First-principles data

r²SCAN+rVV10 gives a (001) slab of CuAlTe₂ (copper aluminum ditelluride) in Pm, monoclinic (outermost layer Te, subsurface CuAl) an average surface energy of the two slab faces of 0.15 J/m2, a cleavage energy per unit area of 18.7 meV/Å² and an azimuthally averaged mean surface stress (tensile > 0) of 0.0 N/m.

r2SCAN meta-GGA predicts that a (01-111) slab of LiNbO₂ (lithium niobite) in R3m, rhombohedral (outermost layer O, subsurface Nb and, on the other side, outermost layer O, subsurface Li) has an average surface energy of the two slab faces of 1.85 J/m2 and an azimuthally averaged mean surface stress (tensile > 0) of 0.2 N/m.

r2SCAN meta-GGA gives the (111) surface of Pd2ZrSn in Fm-3m (ending in Sn over Pd and, on the other side, ending in Pd over Zr) an average surface energy of the two slab faces of 1.49 J/m2 and an azimuthally averaged mean surface stress (tensile > 0) of 1.1 N/m.

r2SCAN meta-GGA predicts that a (101) slab of Mn₃Pt in I4/mmm, tetragonal (outermost layer Mn, subsurface Mn and Pt and, on the other side, outermost layer Mn, subsurface Pt) has an average surface energy of the two slab faces of 1.77 J/m2 and an azimuthally averaged mean surface stress (tensile > 0) of 1.5 N/m.

r2SCAN meta-GGA gives a (101) slab of CaZn₂Si₂ in I4/mmm, tetragonal (outermost layer Ca, subsurface Zn and, on the other side, outermost layer Zn, subsurface Si) an average surface energy of the two slab faces of 0.98 J/m2 and an azimuthally averaged mean surface stress (tensile > 0) of 1.4 N/m.

r2SCAN meta-GGA gives the (011) surface of Ca2NiSn6 in Amm2 (ending in half a plane of Sn over Sn and Ni and, on the other side, ending in half a plane of Sn over Sn and Ca) an average surface energy of the two slab faces of 0.71 J/m2 and an azimuthally averaged mean surface stress (tensile > 0) of 1.0 N/m.

r²SCAN+rVV10 predicts that the (110) surface of ZnCr2Te4 in Fd-3m (ending in Te over Cr and, on the other side, ending in ZnCrTe2 over Te) has an average surface energy of the two slab faces of 0.73 J/m2 and an azimuthally averaged mean surface stress (tensile > 0) of 0.3 N/m.

r²SCAN+rVV10 gives a (20-1) slab of CuHgInTe₃ in Cm, monoclinic (outermost layer half a plane of Hg, subsurface Te) an average surface energy of the two slab faces of 0.42 J/m2 and an azimuthally averaged mean surface stress (tensile > 0) of 0.1 N/m.

r²SCAN+U gives a (001) slab of Ba₂NiF₆ in I4/mmm, tetragonal (outermost layer half a plane of Ba, subsurface 2 F and, on the other side, outermost layer half a plane of Ba, subsurface F) an average surface energy of the two slab faces of 0.88 J/m2 and an azimuthally averaged mean surface stress (tensile > 0) of 0.2 N/m.

r2SCAN meta-GGA gives a (110) slab of YRh₃O₆ in Cmmm, orthorhombic (outermost layer 1.5 O (out of 2 O), subsurface YRh and, on the other side, outermost layer 0.5 O (out of 2 O), subsurface O, 2 Rh, O, 2 O and YRh) an average surface energy of the two slab faces of 1.60 J/m2 and an azimuthally averaged mean surface stress (tensile > 0) of -0.3 N/m.

r2SCAN meta-GGA predicts that a (100) slab of Sc₂ZrZnN in P4/mmm, tetragonal (outermost layer ScZn, subsurface ScZrN and, on the other side, outermost layer ScZrN, subsurface ScZn) has an average surface energy of the two slab faces of 1.55 J/m2 and an azimuthally averaged mean surface stress (tensile > 0) of 1.4 N/m.

r2SCAN meta-GGA predicts that a (110) slab of Ni₈N in Fm-3m, cubic (outermost layer Ni₄N, subsurface 4 Ni and, on the other side, outermost layer 4 Ni, subsurface Ni₄N) has an average surface energy of the two slab faces of 2.23 J/m2 and an azimuthally averaged mean surface stress (tensile > 0) of 1.6 N/m.

r²SCAN+rVV10 gives the (110) surface of Mg3CdSe4 in P-43m (ending in MgCdSe2 over Mg2Se2 and, on the other side, ending in Mg2Se2 over MgCdSe2) an average surface energy of the two slab faces of 0.60 J/m2, a position of filled surface states above the valence band edge of 0.14 eV and an azimuthally averaged mean surface stress (tensile > 0) of 0.2 N/m.

r2SCAN meta-GGA gives a (100) slab of cubic BiMn₇O₁₂ (outermost layer 2 O, subsurface 2 O and 4 Mn and, on the other side, outermost layer BiMn₃O₄, subsurface 2 O) an average surface energy of the two slab faces of 1.23 J/m2 and an azimuthally averaged mean surface stress (tensile > 0) of 3.8 N/m.

r²SCAN+rVV10 gives a (10-10) slab of Mn₃Cr₂Te₈ in P-3m1, trigonal (outermost layer half a plane of Te, subsurface 2 Te and MnCr₂ and, on the other side, outermost layer half a plane of Te, subsurface 2 Mn) an average surface energy of the two slab faces of 0.64 J/m2 and an azimuthally averaged mean surface stress (tensile > 0) of 0.4 N/m.

r²SCAN+U predicts that a (001) slab of BaFe₂(PO₄)₂ in P1, triclinic (outermost layer half a plane of Ba, subsurface O, P and 3 O and, on the other side, outermost layer half a plane of Ba, subsurface O, P and 2 O) has an average surface energy of the two slab faces of 0.69 J/m2 and an azimuthally averaged mean surface stress (tensile > 0) of -0.4 N/m.